Compound	Symmetry	Theory	Result
K5Sr2As3	I4/mmm, No. 139	MACE-MPA-0 (machine-learned potential)	volume of the conventional unit cell 717.0 Å³; number of atoms in the cell 20; volume per atom 35.85 Å³
Hf7SiO16	P1, No. 1	DFT-r2SCAN	volume of the conventional unit cell (Z = 2) 538.6 Å³